magnesium gallium selenide (Mg3Ga2Se6) in R3; r²SCAN+rVV10; NN Ga–Se separation 2.42 Å; NN Mg–Se separation 2.46 Å
ZnSb2Te in R3m; HSE06+D3(BJ); calculated smallest direct gap 0.514 eV
AuIn5Se8 in P-42m; r²SCAN+rVV10; formation energy -0.6 eV per atom
palladium copper sulfide (PdCuS2) in Pmna, at the lattice parameters of PtCuS2; GGA-PBEsol; resistivity ρ at 300 K 32 micro-ohm cm
H4NI in P4/nmm, 2D sheet, thickness 1 layer; HSE06+D3; cleaving energy 0.2 J/m²
Ag2HfSO6 in R3; TPSS; calculated smallest direct gap 0.796 eV
Ti2Ni2GeSi in P4mm; r²SCAN; c-axis resistivity–mean free path product 24.07 10⁻¹⁶ Ω m²
strontium magnesium antimonide (SrMg5Sb4) in P-3m1, for T = 300 K; r²SCAN+rVV10; lattice thermal conductivity along the a axis 1.5 W/m-K; b-direction phonon thermal conductivity kph 1.5 W/m-K; lattice thermal conductivity along the c axis 1.6 W/m-K